DFT results

formula	space group	theory	volume of the conventional unit cell [Å³]	number of atoms in the cell	volume per atom [Å³]
CoFe2Cu2	P2/m	PBEsol	111.1	10	11.11